Mg2HgZnSe4 [I-42m]
functional: r2SCAN+rVV10
1D u_rms(Mg) at 0 K: 0.061 Å
1D u_rms(Hg) at 0 K: 0.045 Å
1D u_rms(Zn) at 0 K: 0.050 Å
1D u_rms(Se) at 0 K: 0.045 Å

Pm-3m Ba3SnO(110) on P63/mmc MoS2(0001)
functional: r2SCAN+rVV10
remark: this method failed a lab check: work of separation
work per unit area to separate the interface into two free surfaces: 0.68 J/m^2

ScAgGa [Imm2, orthorhombic]
functional: HSE06
θD from the mean sound velocity: 353.8 K

NaCaAsO4 [I-4, tetragonal]
functional: PBEsol
lowest zone-center optical phonon frequency (negative if imaginary): 114.2 1/cm

Ca8PtIn2 [C2/m, monoclinic]
functional: r2SCAN
average atomic basin volume of calcium from Bader analysis: 18.6 Å3
average atomic basin volume of platinum from Bader analysis: 64.6 Å3
average atomic basin volume of indium from Bader analysis: 66.7 Å3

CO2 (carbon dioxide) [P42/mnm, tetragonal], P = 6 GPa
functional: rVV10
remark: doubtful: two programs disagree under rVV10
theoretical Eg (direct): 6.927 eV

CaCuF5 [C2/c]
functional: r2SCAN
elastic constant C11: 167 GPa
elastic constant C12: 15.9 GPa
elastic constant C13: 57.9 GPa
elastic constant C22: 133 GPa
elastic constant C23: 49.5 GPa
elastic constant C33: 123 GPa

Ti3Nb2Mn5 [P4/mmm, tetragonal]
functional: r2SCAN
density: 7.22 g/cc
atomisation energy per atom: 4.37 eV per atom
density of states at the Fermi energy: 0.63 per eV per atom

RbCsSe [P4/nmm, tetragonal]
functional: PBEsol
isotropic shear modulus μ (Hill approximation): 4.63 GPa
aggregate Young's modulus Y (VRH): 12.37 GPa
C11: 20.09 GPa
C12: 4.71 GPa
C13: 8.86 GPa

Ca5Pd6Sn [Immm, orthorhombic]
functional: r2SCAN
volume per atom: 21 Å^3/atom

Ca2Ir2Zn3In [Cm, monoclinic], iridium-193 Mössbauer spectra
functional: r2SCAN
average isomer shift relative to Ir metal: 0.76 mm/s

BaZrWO6 [P-31c, trigonal], temperature: 600 K
functional: r2SCAN
median mean free path (MFP) of heat-conducting phonons: 4.3 nm
κ-weighted median phonon speed: 2.2 km s⁻¹
median lifetime of the phonons responsible for heat conduction: 2.2 ps